[PBEsol] LaPd8In2 [P-1]: density of states within about 0.4 eV of the Fermi level = 0.428 states/eV per atom
[N12] BeCd4S5 [I-4]: hole mass (harmonic mean over directions) = 0.418 m_e